Calculated properties

formula, symmetry, method, result
aluminium trifluoride, Cmmm, HSE06 hybrid DFT, unit-cell volume (16 atoms) 200.0 Å³
C18H12IN3O3, P-1, HSE06+D3, unit-cell volume (74 atoms) 798.3 Å³
VFeNi6, Cmmm, SevenNet-0 (machine-learned potential), unit-cell volume 353.7 Å³; number of atoms in the cell 32; volume per atom 11.05 Å³
MgBi2O6, P42/mnm, r2SCAN meta-GGA, unit-cell volume (18 atoms) 229.7 Å³
SbTe, I4/mmm, r2SCAN-L, unit-cell volume 257.7 Å³; number of formula units Z 4; volume per atom 32.21 Å³
CsRbNa4As2, Pmm2, MACE-MPA-0 (machine-learned potential), unit-cell volume 264.6 Å³; number of formula units Z 1
Pb2AsTaO6, Pmm2, DFT (PBE), unit-cell volume 154.2 Å³; number of formula units Z 1
LiBC4N4, P-43m, r2SCAN meta-GGA, unit-cell volume (Z = 1) 165.5 Å³; volume per atom 16.55 Å³
Na2HgSiS4, I-42m, r2SCAN meta-GGA, unit-cell volume 389.6 Å³; number of atoms in the cell 16
Ir2GeSb, Pmc21, PET-OMAD-S (machine-learned potential), unit-cell volume 137.0 Å³; number of formula units Z 2
RbCu2VS4, Ama2, MACE-MPA-0 (machine-learned potential), unit-cell volume 776.1 Å³; number of formula units Z 4
Pt3Cu2, R-3m, r2SCAN meta-GGA, unit-cell volume (hexagonal axes) 209.7 Å³; number of atoms in the cell 15
MgV3O6, C2/m, r2SCAN meta-GGA, unit-cell volume 401.6 Å³; number of formula units Z 4
Cu2Al5, C2/m, HSE06 hybrid DFT, unit-cell volume 209.7 Å³; number of atoms in the cell 14
GeSi2O6, C222, DFT-LDA, unit-cell volume 261.5 Å³; number of formula units Z 2
PrB6, Pm-3m, r2SCAN+rVV10, unit-cell volume (Z = 1) 70.70 Å³